{"formula": "hafnium zirconium oxide Hf3ZrO8", "sg": "I-42m", "xc": "r2SCAN meta-GGA", "hole Fröhlich coupling constant": 3.9, "electron Fröhlich coupling constant": 3.0}